Calculations on CrCo$_4$ (110) (I4/m) (thickness t = 3.9 Å) with PBEsol+DMFT yield an electronic heat capacity coefficient γ of 106.00 mJ/(mol K²).

Calculations on Hf$_6$CoCu (I4/mmm) with r²SCAN yield an energy above hull of 51 meV/atom, a cohesive energy of 5.96 eV/atom, a states at Fermi level of 0.64 per eV per atom, an unenhanced Sommerfeld coefficient of 12.16 mJ/(mol K²), a density of 12.89 g/cm³ and a formation energy with spin-orbit coupling of -0.115 eV/atom.

Calculations on Ba$_2$ZnSi (P2$_1$/m) with r²SCAN yield an energy above hull of 60 meV/atom, a cohesive energy of 2.90 eV/atom, a states at Fermi level of 0.30 per eV per atom, an unenhanced Sommerfeld coefficient of 2.88 mJ/(mol K²) and a density of 4.47 g/cm³.

With PBEsol+DMFT, we obtain for Sr$_2$CuO$_3$ (Immm) (biaxially strained by +2.4% in the (001) plane, cell otherwise fixed) an electronic heat capacity coefficient γ of 2.586 mJ/(mol K²).